{"formula": "CuNi2F6", "sg": "P42/mnm", "xc": "r2SCAN+U", "nearest-neighbour bond length d(Cu–F) [Å]": 1.93, "nearest-neighbour bond length d(Ni–F) [Å]": 1.96}
{"formula": "La3YO6", "sg": "Ia-3", "xc": "HSE", "ion-clamped dielectric constant": 3.69, "real part of the refractive index": 1.92, "optical anisotropy Δn": 0.000, "optical reflectivity at photon energies below Eg": 0.099, "electronic polarizability volume [Å³ per formula unit]": 19.8}
{"formula": "K2PdSb2", "sg": "Cmcm", "xc": "r2SCAN+rVV10", "mean atoms-in-molecules (AIM) charge on K [e]": 0.77, "mean atoms-in-molecules (AIM) charge on Pd [e]": -0.52, "mean atoms-in-molecules (AIM) charge on Sb [e]": -0.51}
{"formula": "Rb4NiSbCl12", "sg": "Cmmm", "xc": "r2SCAN+U+rVV10 shifted to the HSE06 gap", "static refractive index n(0)": 2.06, "ion-clamped dielectric constant": 4.23, "index of refraction at 589 nm": 1.58, "birefringence in the long-wavelength limit": 0.279, "birefringence (λ = 589 nm)": 0.746, "direct absorption onset at α = 1 μm⁻¹ [eV]": 1.28}
{"formula": "ZnMn3O7", "sg": "R-3", "xc": "HSE", "theoretical energy band gap [eV]": 3.4}
{"formula": "Mo4Ag", "sg": "I4/m", "xc": "PBEsol+DMFT", "maximum PM-phase persistent d-shell moment [μ_B]": 0.073, "largest instantaneous d-shell moment m_inst [μ_B]": 1.764, "mass enhancement factor": 1.114}
{"formula": "LaCuO3", "sg": "R-3c", "xc": "r²SCAN", "electric field gradient (EFG) Vzz at lanthanum nuclei [×10²¹ V/m²]": 5.31, "lanthanum electric field gradient (EFG) asymmetry parameter": 0.00, "La quadrupolar coupling magnitude [MHz]": 26.5, "max. NQR freq. (La) [MHz]": 5.67, "electric field gradient (EFG) Vzz at copper nuclei [×10²¹ V/m²]": -0.185, "copper electric field gradient (EFG) asymmetry parameter": 0.00}
{"formula": "CaMgAg4", "sg": "F-43m", "xc": "r²SCAN", "Ag 4d electron count per atom (filled states)": 9.9, "occupied Ag 4d band center relative to the Fermi level [eV]": -4.94}